DFT results

DFT-PBEsol predicts that tetragonal Fe5SiB2 [I4/mcm] has a λep (minority spin) of 0.83 and an electron–phonon transport coupling constant λtr for minority-spin carriers of 0.86. DFT-r2SCAN gives orthorhombic BaIrAl2 [Cmcm] an electron–phonon coupling constant λ of 0.35, a relative contribution of the three lowest phonon branches to λ of 22 %, a superconducting Tc of 0.00 K, an anisotropic Tc of 0.00 K, a phonon-enhanced Sommerfeld coefficient of 4.9 mJ/(K² mol of formula units) and an electronic density of states N(EF) for both spin directions of 0.38 per eV per atom. DFT-r2SCAN gives cubic CoNi3Si8 [Pm-3m] an electron–phonon coupling constant λ of 0.16, a relative contribution of the three lowest phonon branches to λ of 32 %, a superconducting Tc of 0.00 K, an anisotropic Tc of 0.00 K, a phonon-enhanced Sommerfeld coefficient of 4.4 mJ/(K² mol of formula units) and an electronic density of states N(EF) for both spin directions of 0.13 per eV per atom. DFT-r2SCAN gives Ba2IrCu [R3m] an electron–phonon coupling constant λ of 0.09, a relative contribution of the three lowest phonon branches to λ of 36 %, a superconducting Tc of 0.00 K, an anisotropic Tc of 0.00 K, a phonon-enhanced Sommerfeld coefficient of 3.4 mJ/(K² mol of formula units) and an electronic density of states N(EF) for both spin directions of 0.33 per eV per atom. DFT-r2SCAN predicts that tetragonal LaMgPdGe2 [I-4m2] has an electron–phonon coupling constant λ of 0.27, a relative contribution of the three lowest phonon branches to λ of 30 %, a superconducting Tc of 0.00 K, an anisotropic Tc of 0.00 K, a phonon-enhanced Sommerfeld coefficient of 4.0 mJ/(K² mol of formula units) and an electronic density of states N(EF) for both spin directions of 0.27 per eV per atom. DFT-PBEsol predicts that cubic Fe2IrGa [F-43m] has a λep (minority spin) of 0.33 and an electron–phonon transport coupling constant λtr for minority-spin carriers of 0.33. DFT-PBEsol gives tetragonal ScFe4Ga4Al4 [I4/mmm] a λep (minority spin) of 0.41 and an electron–phonon transport coupling constant λtr for minority-spin carriers of 0.42. DFT-r2SCAN gives Zr3CN2 [P-3m1] an electron–phonon coupling constant λ of 0.66, a relative contribution of the three lowest phonon branches to λ of 22 %, a superconducting Tc of 7.9 K, an anisotropic Tc of 8.6 K, a Tc (McMillan) of 8.8 K and a Tc^AD of 9.1 K. DFT-r2SCAN predicts that cubic BaPdSi [P2_13] has an electron–phonon coupling constant λ of 0.18, a relative contribution of the three lowest phonon branches to λ of 13 %, a superconducting Tc of 0.00 K, an anisotropic Tc of 0.00 K, a phonon-enhanced Sommerfeld coefficient of 1.8 mJ/(K² mol of formula units) and an electronic density of states N(EF) for both spin directions of 0.22 per eV per atom. DFT-r2SCAN predicts that tetragonal TiNb2B2 [P4/mbm] has an electron–phonon coupling constant λ of 0.41, a relative contribution of the three lowest phonon branches to λ of 15 %, a superconducting Tc of 0.69 K, an anisotropic Tc of 0.83 K, a Tc (McMillan) of 0.77 K and a Tc^AD of 0.79 K. DFT-r2SCAN gives trigonal Ti6ON2 [P-31m] an electron–phonon coupling constant λ of 0.43, a relative contribution of the three lowest phonon branches to λ of 21 %, a superconducting Tc of 0.89 K, an anisotropic Tc of 0.76 K, a Tc (McMillan) of 1.0 K and a Tc^AD of 1.1 K. PBEsol+SOC gives tetragonal LaPtAuGa2 [P4/nmm] an electron–phonon coupling constant λ of 0.73, a relative contribution of the three lowest phonon branches to λ of 33 %, a superconducting Tc of 2.4 K, an anisotropic Tc of 2.4 K, a Tc (McMillan) of 2.6 K and a Tc^AD of 2.7 K. DFT-r2SCAN gives rhombohedral Sc2AsS [R-3m] an electron–phonon coupling constant λ of 0.32, a relative contribution of the three lowest phonon branches to λ of 21 %, a superconducting Tc of 0.00 K, an anisotropic Tc of 0.00 K, a phonon-enhanced Sommerfeld coefficient of 4.6 mJ/(K² mol of formula units) and an electronic density of states N(EF) for both spin directions of 0.37 per eV per atom. PBEsol+SOC gives tetragonal HfNi2Si2 [I4/mmm] an electron–phonon coupling constant λ of 0.29, a relative contribution of the three lowest phonon branches to λ of 31 %, a superconducting Tc of 0.00 K, an anisotropic Tc of 0.00 K, a phonon-enhanced Sommerfeld coefficient of 7.4 mJ/(K² mol of formula units) and an electronic density of states N(EF) for both spin directions of 0.49 per eV per atom. DFT-r2SCAN predicts that ThCu2 [P6/mmm] has an electron–phonon coupling constant λ of 0.48, a relative contribution of the three lowest phonon branches to λ of 68 %, a superconducting Tc of 0.58 K, an anisotropic Tc of 0.62 K, a Tc (McMillan) of 0.67 K and a Tc^AD of 0.68 K. DFT-r2SCAN gives A15 Zr3Au an electron–phonon coupling constant λ of 0.65, a relative contribution of the three lowest phonon branches to λ of 13 %, a superconducting Tc of 3.3 K, an anisotropic Tc of 3.3 K, a Tc (McMillan) of 3.6 K and a Tc^AD of 3.7 K. As measured, it has a superconducting temperature of 0.92 K.